Computed values

Compound  Symmetry  Theory  Formation energy per atom [eV/atom]
double perovskite Ba2NiMoO6  Fm-3m  PBE  -2.20